Calculated properties

DFT (r2SCAN) run on Mg2Pd3Pt (space group Cmmm, No. 65) finished: states at Fermi level with spin-orbit coupling = 0.44 per eV per atom
r2SCAN with HSE06 band edges run on AgCu2AsS4 (space group I-42m), Ag vacancy finished: transition level above valence band (0/-1) = 0.04 eV, transition level below conduction band (0/-1) = 1.16 eV
r2SCAN+rVV10 run on In2Te5(II), (001) facet, outermost layer Te, subsurface Te and In finished: outer atoms move out from slab middle (Te) = -0.03 Å
DFT (r2SCAN) run on Nd3Zn11 (space group Immm, No. 71) finished: states at the Fermi level per eV per atom of its element (Nd 5d) = 1.10, states at the Fermi level per eV per atom of its element (Zn 3d) = 0.009
DFT (r2SCAN) run on HfO2 (space group Pca21), F on O's site next to a vacancy of Hf (remark: F_O–v_Hf can rearrange into a lower defect) finished: metastable transition level above valence band (-1/-2) = 0.84 eV, metastable transition level above valence band (-2/-3) = 0.85 eV
r2SCAN+rVV10 run on NH4InCl3 (space group P1, No. 1) finished: nearest neighbours (N–H) = 1.02 Å, nearest neighbours (H–Cl) = 2.22 Å, nearest neighbours (In–Cl) = 2.46 Å
r2SCAN+rVV10 run on Cs2RbAu3Bi2 (space group R-3m) finished: mean Bader charge (Cs) = 0.71 e, mean Bader charge (Rb) = 0.80 e, mean Bader charge (Au) = -0.51 e, mean Bader charge (Bi) = -0.33 e
DFT (r2SCAN) run on LuAg2 (space group I4/mmm, No. 139) finished: field gradient Vzz (Lu) = 2.92 ×10²¹ V/m², field gradient's asymmetry (Lu) = 0.00, quadrupole coupling size (Lu) = 246 MHz, highest NQR line (Lu) = 52.8 MHz, field gradient Vzz (Ag) = -3.70 ×10²¹ V/m², field gradient's asymmetry (Ag) = 0.00
PBEsol+DMFT run on MnTe2S6 (space group C2/m, No. 12), nanosheet, 2 layers finished: largest lasting moment of a d shell in the paramagnet = 3.193 μB, largest instantaneous moment of a d shell = 3.421 μB
r2SCAN+rVV10 with HSE06 band edges run on SiO2(100) [P41212] contacted by cementite-type Cr3C(001) (remark: this method failed a lab check: a barrier's change between two metals on one substrate) finished: electron barrier = 2.43 eV, hole barrier = 5.13 eV
DFT (LDA) run on CaScCu2Pb2 (space group P-3m1, No. 164) finished: volume = 20.6 Å³ per atom
r2SCAN+rVV10 run on C13H14FNO7S (space group P21) finished: electrons per atom (filled shells, C 2p) = 2.7, band centre from the valence band top (filled shells, C 2p) = -4.82 eV, electrons per atom (filled shells, H 1s) = 0.5, band centre from the valence band top (filled shells, H 1s) = -6.53 eV, electrons per atom (filled shells, O 2p) = 4.8, band centre from the valence band top (filled shells, O 2p) = -3.83 eV
DFT (r2SCAN) run on LiTlS2 (space group Pna21) finished: electrons per atom (filled shells, Tl 6s) = 1.1, band centre from the valence band top (filled shells, Tl 6s) = -5.99 eV, electrons per atom (filled shells, Tl 6p) = 1.4, electrons per atom (filled shells, S 3p) = 4.8, band centre from the valence band top (filled shells, S 3p) = -1.48 eV
hybrid DFT (HSE06) run on V6SnSb (space group Pm-3, No. 200) finished: lowest optical phonon at the zone centre (negative if imaginary) = 100.7 cm⁻¹
r2SCAN+rVV10 run on Cs3KNa2Bi2 (space group P3m1, No. 156) finished: volume = 44.8 Å³ per atom
DFT (r2SCAN) run on CuAg2 (space group I4/mmm, No. 139) finished: mean Bader charge (Cu) = 0.04 e, mean Bader charge (Ag) = -0.02 e
DFT (r2SCAN) run on Pt6AgAuB2 (space group P6/mmm) (remark: elastically unstable) finished: density = 17 g/cm³
r2SCAN+rVV10 with HSE06 band edges run on KLaTe2 (space group R-3m), I on Te's site, in the growth that favours it most finished: formation energy with Fermi level at valence band top (charge +1) = -1.28 eV, formation energy with Fermi level at valence band top (charge 0) = 0.86 eV
r2SCAN+rVV10 run on AuSbSe2 (space group R-3m) finished: mean electron effective mass = 0.24 electron masses
r2SCAN+rVV10 run on In12Bi3Sb (space group P4/mmm, No. 123) finished: volume = 27.4 Å³ per atom
DFT (r2SCAN) run on brannerite-type CdV2O6 (space group C2/m, No. 12) finished: vibrational free energy (50 K) = 72 meV/atom, vibrational free energy (100 K) = 70 meV/atom, vibrational free energy (200 K) = 61 meV/atom, vibrational free energy (298 K) = 45 meV/atom, vibrational free energy (600 K) = -40 meV/atom, vibrational free energy (1000 K) = -207 meV/atom
rigid-ion Morse (force field) run on Ba3Sc4O9 (space group R-3, No. 148), -2% biaxial strain in the (0001) plane finished: energy relative to the unstrained cell = 11.24 meV/atom, mean in-plane stress, positive in tension = -6.356 GPa
r2SCAN+U run on MgV2O4 (space group Cm, No. 8) finished: shear modulus = 68.6 GPa, Young's modulus = 183 GPa, Poisson ratio = 0.33, density = 4.23 g/cm³, hydrostatic bulk modulus = 180 GPa, universal anisotropy index = 0.69 [experiment: MgV2O4 (magnesiocoulsonite, spinel, Fd-3m): density = 4.31 g/cm³ (natural mineral)]
r2SCAN+rVV10 and r2SCAN run on BaBi2O4 (space group C2/m) finished: electron Frohlich coupling = 1.92, electron polaron binding = 95 meV, electron polaron mass = 0.73 m_e, mean longitudinal polar phonon = 50 meV